Calculated properties

Crystal & Space group & Functional & Result \\
\hline
C2 Co3 O10 Se2 & C2/m, monoclinic & r2SCAN+U & ρ$_{calc}$ 4.12 g/cm³; energy relative to the most stable decomposition products 102 meV/atom \\
Cl7 Cs3 Pu1 & Cm, monoclinic & r2SCAN+U & local magnetic moment on Pu 3.86 μB \\
Hf2 Ir3 Zr1 & Cmmm, orthorhombic & r2SCAN meta-GGA & Hf 5d orbital occupancy per atom 2.9; centroid of the occupied Hf 5d PDOS (E$_F$ = 0) -3.65 eV; Zr 4d orbital occupancy per atom 2.9; centroid of the occupied Zr 4d PDOS (E$_F$ = 0) -3.23 eV; Ir 5d orbital occupancy per atom 8.0; centroid of the occupied Ir 5d PDOS (E$_F$ = 0) -3.51 eV \\
Cu1 Ir1 & Pm-3m, cubic & MACE-MPA-0 (machine-learned potential) & shear modulus (VRH average) 65.76 GPa; VRH-averaged elastic modulus E 180.1 GPa; stiffness matrix element C11 250.8 GPa; stiffness matrix element C12 219.1 GPa; stiffness matrix element C44 151.6 GPa; ν$_{VRH}$ 0.369 \\